Computed values

Within DFT-r2SCAN, the dilute limit of Lu doping in W7Mo in R-3m, rhombohedral is found to have a solution enthalpy ΔH_sol of lutetium of 1.17 eV, a Lu solution enthalpy at saturation of 1.17 eV and a relaxation volume of the Lu solute of 5.3 Å^3.